Simulation summary

Compound & Space group & System & Functional & Remark & Result \\
\hline
orthorhombic Ga$_8$Ag$_3$Ca$_3$ & Immm, orthorhombic & - & r2SCAN meta-GGA & - & reflectance (450 nm) 60 %; reflectance (550 nm) 60 %; reflectance (633 nm) 62 %; reflectance (650 nm) 62 % \\
ErCu4Au & F-43m & - & r2SCAN meta-GGA & - & volume 14.4 Å³/atom \\
trigonal TaAl$_3$Sr$_3$Si$_2$O$_{14}$ & P321, trigonal & at T = 600 K & r2SCAN meta-GGA & - & lattice thermal conductivity (a) 1.6 W/(m K); lattice thermal conductivity (b) 1.6 W/(m K); lattice thermal conductivity (c) 2.0 W/(m K) \\
monoclinic Cr$_2$SrF$_6$ & C2/m, monoclinic & - & r2SCAN+U & - & bulk over shear modulus 3.22; longitudinal sound speed 4.61 km/s; transverse sound speed 2.16 km/s; mean sound speed 2.43 km/s; Debye temperature 291 K; minimum lattice thermal conductivity 0.80 W/(m K) \\
tetragonal Eu$_2$RbBr$_5$ & I4/mcm, tetragonal & at T = 300 K & r2SCAN+rVV10 & - & lattice thermal conductivity (a) 0.84 W/(m K); lattice thermal conductivity (b) 0.84 W/(m K); lattice thermal conductivity (c) 0.35 W/(m K) \\
CuC32N8Cl16 & C2/m & - & r2SCAN+rVV10 & - & hole mass (along a) 2.8 m_e; hole mass (along b) 3.6 m_e; hole mass (normal to the ab plane) 11 m_e \\
YMg12 & I4/mmm & - & r2SCAN meta-GGA & - & permittivity at 633 nm (ε1) -26; permittivity at 633 nm (ε2) 21 \\
monoclinic Ag$_3$YbP$_2$S$_8$ & C2/c, monoclinic & - & r2SCAN meta-GGA & - & calculated band gap with spin-orbit coupling 0.00 eV \\
hexagonal AlInO$_3$ & P6$_3$/mmc, hexagonal & - & r2SCAN meta-GGA & - & electron-phonon coupling λ with 0.05 electrons per atom in r2SCAN 0.275; logarithmic mean energy of the phonons that couple with 0.05 electrons per atom in r2SCAN 43.7 meV; superconducting temperature by anisotropic theory with 0.05 electrons per atom in r2SCAN 0.0 K; superconducting temperature with 0.05 electrons per atom in r2SCAN 0.0 K \\
monoclinic AuRbBrCl$_2$ & C2/m, monoclinic & - & r2SCAN+rVV10 & - & nearest neighbours (Au–Cl) 2.34 Å; nearest neighbours (Au–Br) 2.43 Å; nearest neighbours (Rb–Cl) 3.42 Å \\
triclinic AuSeO$_3$Cl & P$\bar{1}$, triclinic & point defect $\mathrm{C_{O}}$, Wyckoff 2i, x = 0.09, y = 0.0, z = 0.68, at equilibrium with the decomposition phases & r2SCAN+rVV10 with HSE06 band edges & - & formation energy with Fermi level at valence band top (charge +2) 3.50 eV; formation energy with Fermi level at valence band top (charge +1) 4.11 eV \\
cubic BiLiCs$_2$Br$_6$ & Fm$\bar{3}$m, cubic & - & r2SCAN+rVV10 & - & elastic constant (C11) 37.5 GPa; elastic constant (C12) 14.0 GPa; elastic constant (C44) 11.7 GPa \\
monoclinic Hf$_2$Sc$_2$O$_7$ & C2/m, monoclinic & - & r2SCAN+D3(BJ)-ATM & - & hole mass (harmonic mean over directions) 2.026 m_e \\
trigonal ZnCd$_3$SSe$_3$ & P3m1, trigonal & - & r2SCAN meta-GGA & - & calculated band gap 1.06 eV \\
HfPdCuIn & F-43m & - & r2SCAN meta-GGA & - & volume 16.8 Å³/atom \\
rhombohedral In$_2$CaP$_2$ & R$\bar{3}$m, rhombohedral & conduction electrons & HSE06+SOC & - & Seebeck coefficient at 900 K (doping 1e+18 per cm³) -633 μV/K; Seebeck coefficient at 900 K (doping 1e+19 per cm³) -440 μV/K; Seebeck coefficient at 900 K (doping 1e+20 per cm³) -259 μV/K; Seebeck coefficient at 900 K (doping 1e+21 per cm³) -121 μV/K \\
tetragonal MgB$_2$SiN$_4$ & I$\bar{4}$2m, tetragonal & - & DFT (PBEsol) & - & electron effective mass 0.45 m_e \\
Nb4Ir5Al & P4/mmm & - & r2SCAN meta-GGA & metallic, and in good metals electrons carry most of the heat & bulk over shear modulus 2.24; longitudinal sound speed 5.43 km/s; transverse sound speed 2.87 km/s; mean sound speed 3.21 km/s; Debye temperature 384 K; minimum lattice thermal conductivity 1.0 W/(m K) \\
NaBa4Sb3O12 & Im-3m & O vacancy, site 12d at 0.25 0 0.5, in the growth that favours it most & r2SCAN with HSE06 band edges & - & formation energy with Fermi level in mid gap -0.05 eV \\
tetragonal SnMgAg$_2$S$_4$ & P$\bar{4}$2m, tetragonal & point defect $\mathrm{Vac_{S}}$ & r2SCAN with HSE06 band edges & - & transition level above valence band (+2/0) 0.44 eV; transition level below conduction band (+2/0) 1.15 eV \\
La2MnCoSi6 & Amm2 & -1.5% biaxial strain in the (001) plane & r2SCAN meta-GGA & - & density of states within about 0.2 eV of the Fermi level 0.407 states/eV per atom; energy relative to the unstrained cell 5.314 meV/atom; mean in-plane stress, positive in tension -3.358 GPa \\
AgCuHgGeS4 & I-4 & Ge vacancy & r2SCAN with HSE06 band edges & further charges may be stable & transition level above valence band (+2/0) 0.46 eV; transition level below conduction band (+2/0) 0.58 eV; transition level above valence band (0/-2) 0.88 eV; transition level below conduction band (0/-2) 0.16 eV \\
orthorhombic Fe$_2$Li$_2$SiO$_6$ & C222, orthorhombic & - & HSE06 hybrid DFT & - & calculated least direct gap 4.54 eV \\
zincblende zinc(II) sulfide & - & nearest-neighbor $\mathrm{Vac_{Zn}}$–$\mathrm{Vac_{S}}$ pair & HSE06 hybrid DFT & the host may rearrange around v_S–v_Zn(+2); the host may rearrange around v_Zn(+1) & binding energy (positive if they attract) (Fermi level at the valence band's top) 0.98 eV \\